First-principles data

glassy 80.9HfO2·9.3La2O3·9.8SiO2 by r2SCAN+rVV10 (remark: a learned potential made the glass; this method failed its lab check; its conductivities tend to be low) → Allen-Feldman thermal conductivity (600 K) 0.904 W/(m K)
amorphous Si87Ge13 oxide by r2SCAN+rVV10 (remark: a learned potential made the glass; the cells have voids; this method failed its lab check; its conductivities tend to be low) → Allen-Feldman thermal conductivity (600 K) 1.02 W/(m K)
glassy As40Te20Se40 by r2SCAN+rVV10 (remark: a learned potential made the glass; this method failed its lab check; its conductivities tend to be low) → Allen-Feldman thermal conductivity (600 K) 0.141 W/(m K)
amorphous Ta88Si12 oxide by r2SCAN+rVV10 (remark: a learned potential made the glass; this method failed its lab check; its conductivities tend to be low) → Allen-Feldman thermal conductivity (600 K) 0.758 W/(m K)
glassy 71.7SiO2·21.4TiO2·7Li2O by r2SCAN+rVV10 (remark: a learned potential made the glass; this method failed its lab check; its conductivities tend to be low) → Allen-Feldman thermal conductivity (600 K) 1.08 W/(m K)
glassy Si0.72Al0.28O0.726N0.756 by r2SCAN+rVV10 (remark: a learned potential made the glass; this method failed its lab check; its conductivities tend to be low) → Allen-Feldman thermal conductivity (600 K) 1.58 W/(m K)
glassy Si88H12 (at.%, mass density 2.258 g cm⁻³) by r2SCAN+rVV10 (remark: a learned potential made the glass; this method failed its lab check; its conductivities tend to be low) → Allen-Feldman thermal conductivity (600 K) 0.738 W/(m K)
amorphous Hf60Al20Zr20 oxide by r2SCAN+rVV10 (remark: a learned potential made the glass; this method failed its lab check; its conductivities tend to be low) → Allen-Feldman thermal conductivity (600 K) 1.08 W/(m K)
amorphous Ti45Zn31Ba15Ta9 oxide by r2SCAN+rVV10 (remark: a learned potential made the glass; this method failed its lab check; its conductivities tend to be low) → Allen-Feldman thermal conductivity (600 K) 0.908 W/(m K)
glassy Si0.87Al0.13O0.175N1.173 by r2SCAN+rVV10 (remark: a learned potential made the glass; this method failed its lab check; its conductivities tend to be low) → Allen-Feldman thermal conductivity (600 K) 1.81 W/(m K)
amorphous Hf51Ba28Ti21 oxide by r2SCAN+rVV10 (remark: a learned potential made the glass; this method failed its lab check; its conductivities tend to be low) → Allen-Feldman thermal conductivity (100 K) 0.332 W/(m K), Allen-Feldman thermal conductivity (150 K) 0.438 W/(m K), Allen-Feldman thermal conductivity (200 K) 0.518 W/(m K), Allen-Feldman thermal conductivity (250 K) 0.577 W/(m K), Allen-Feldman thermal conductivity (400 K) 0.672 W/(m K), Allen-Feldman thermal conductivity (500 K) 0.701 W/(m K)
glassy (GeO2)0.89(TiO2)0.11 by r2SCAN+rVV10 (remark: a learned potential made the glass; this method failed its lab check; its conductivities tend to be low) → Allen-Feldman thermal conductivity (100 K) 0.364 W/(m K), Allen-Feldman thermal conductivity (150 K) 0.459 W/(m K), Allen-Feldman thermal conductivity (200 K) 0.516 W/(m K), Allen-Feldman thermal conductivity (250 K) 0.555 W/(m K), Allen-Feldman thermal conductivity (400 K) 0.622 W/(m K), Allen-Feldman thermal conductivity (500 K) 0.645 W/(m K)